DFT results

compound & symmetry & functional & result \\
\hline
NaSr3NbO6 & R-3c & r2SCAN & average Na vibrational frequency ωav 225 cm^-1; average Sr vibrational frequency ωav 142 cm^-1; average Nb vibrational frequency ωav 251 cm^-1; average O vibrational frequency ωav 372 cm^-1 \\
cristobalite SiO2 & P41212 & r2SCAN & average Si vibrational frequency ωav 611 cm^-1; average O vibrational frequency ωav 543 cm^-1 \\